We ran PBEsol+DMFT at 600 K with a fixed double counting on V3MnFe2 (P-3m1) (double counting: fixed, bands: pbesol, kelvin: 600) and found that its magnetic-ion contribution to the states at the poorer edge of the DMFT gap (0 if there is no gap or a wide band sets it) is 0.00 % and its electronic heat capacity coefficient by DMFT is 76.2 mJ/(mol K²).